Computed values

Calculations on CsNaMg2P2 (P4mm, tetragonal) with LDA+SOC yield a unit cell volume of 152.2 Å³ and a number of formula units Z of 1.

Calculations on LaSO (Cmce, orthorhombic) with r2SCAN meta-GGA yield a cell volume (Z = 8) of 467.9 Å³.